LDA run on beta-berlinite (AlPO4) finished: formation energy = -2.8 eV/atom [experiment: AlPO4 (phase not stated): formation enthalpy -1733.8 kJ/mol (single crystal, 298 K)]
r²SCAN+SOC run on CsLuS2 [R-3m] finished: r²SCAN energy gap with spin-orbit interaction = 2.32 eV
r²SCAN+U run on rhombohedral BiMn2ScO6 [No. 146] finished: μ_0M_s = 0.80 T
r²SCAN+rVV10 run on In2Se3 [Cc] finished: In-projected ⟨ωph⟩ = 123 1/cm, Se-projected ⟨ωph⟩ = 140 1/cm
r²SCAN+rVV10 run on C5H9N2O8Yb [C2221] finished: energy above the convex hull = 122 meV per atom, cohesive energy = 4.81 eV/atom, theoretical density = 2.66 g/cc, formation energy per atom including spin-orbit coupling = -1.048 eV/atom
r2SCAN run on CuPS3 [P42/mnm], P and S on each other's sites, charge: 0 finished: close anti-site pair energy = 3.39 eV
r²SCAN shifted to the HSE06 gap run on PbAlO(BO3) [Pnma] finished: index of refraction for a-polarized light (589 nm) = 1.95, nb(589 nm) = 2.08, refractive index at 589 nm for light polarized along c = 2.04
r2SCAN run on orthorhombic TiTa2Ge6 [No. 21], +0.8% uniaxial strain along [001] finished: cell volume per atom = 16 Å³ per atom
r2SCAN run on tetragonal Fe3AlSi2 [No. 123], (100) slab, terminated by AlSi2 over 3 Fe finished: work function φ = 4.2 eV
r2SCAN run on t-ZrO2 finished: axial thermal expansivity (1/a)(da/dT) at 300 K = 9.0 10⁻⁶/K, linear thermal expansion coefficient αb at 300 K = 9.0 10⁻⁶/K, lattice thermal expansion coefficient (1/c)(dc/dT) at 300 K = 14.0 10⁻⁶/K [experiment: linear thermal expansion coefficient 10.4 10⁻⁶/K (tetragonal), linear thermal expansion coefficient 11.4 10⁻⁶/K (tetragonal, along c, yttria-stabilised)]
B3LYP run on Co2TiGa [Fm-3m] (remark: in its own antiferromagnetic order) finished: magnetic moment = 0.0 μB per atom [experiment: saturation moment per atom 0.188 μB (at 4.2 or 5 K)]
r²SCAN+rVV10 run on monoclinic Ba3Zn2P4 [No. 12] finished: vib. free energy (50 K) = 29 meV per atom, vib. free energy (100 K) = 24 meV per atom, vib. free energy (200 K) = 3 meV per atom, vib. free energy (298 K) = -29 meV per atom, vib. free energy (600 K) = -171 meV per atom, vib. free energy (1000 K) = -419 meV per atom
r2SCAN run on tetragonal NaAgInF6 [No. 102] finished: F 2p PDOS per atom integrated over occupied states = 5.6, occupied F 2p band centre relative to the VBM = -2.90 eV
r2SCAN run on orthorhombic Ag2InF5 [No. 62] finished: calculated Eg (direct) = 1.35 eV
r²SCAN+rVV10 run on cubic SrTe(100)/trigonal BaMg2Sb2(10-11) interface finished: W_sep = 0.664 J/m2, shortest film–substrate distance = 2.89 Å, interface dipole potential = -0.227 eV
r2SCAN run on tetragonal Pt9AgSn2 [No. 123] finished: Sn 5p PDOS per atom integrated over occupied states = 2.5, occupied Sn 5p band center relative to the Fermi level = -5.23 eV
B1WC run on monoclinic Ba2LaNbO6 [No. 12], -3% uniaxial strain along [010] finished: calculated band-gap energy = 4.5 eV
r²SCAN+rVV10 run on YbOBr [P4/nmm], at 300 K finished: phonon frequency below which 50% of the heat is carried = 75 1/cm, phonon frequency below which 90% of the heat is carried = 434 1/cm
HSE06 run on Tb3ONSe2 [C2/m], C on O's site (remark: further charges may be stable; 4f levels left out) finished: (4+/-) charge transition level above the VBM = 1.51 eV, (4+/-) charge transition level below the CBM = 1.43 eV, (-/2-) charge transition level above the VBM = 2.31 eV, (-/2-) charge transition level below the CBM = 0.63 eV
MACE-MPA-0 (machine-learned potential) run on tetragonal LaHg3Al [No. 107] finished: compression modulus = 61 GPa
r2SCAN run on Na2CdUS4 [P2/m] finished: magnetic moment = 0.2 μB per atom
r²SCAN+rVV10 with HSE06 band edges run on hexagonal Na3P(10-11)/orthorhombic KO(110) junction finished: valence band offset of Na3P with respect to KO = 1.77 eV, conduction band offset of Na3P with respect to KO = -1.31 eV
r²SCAN+rVV10 run on a-Al0.64Zn0.36O1.32 (remark: a learned potential made the glass) finished: mean Z*_Al = 2.70 e, mean Z*_O = -1.86 e, mean Z*_Zn = 2.05 e
r2SCAN run on orthorhombic La5Ni2Ga3 [No. 63] finished: plasma energy = 1.96 eV, rms electron group velocity at EF = 2.00 ×10⁵ m/s, ρλ = 27.8 ×10⁻¹⁶ Ω m², smallest intraband plasma frequency = 1.72 eV, largest principal plasma frequency = 2.24 eV, ρ × λ (best axis) = 22.3 ×10⁻¹⁶ Ω m²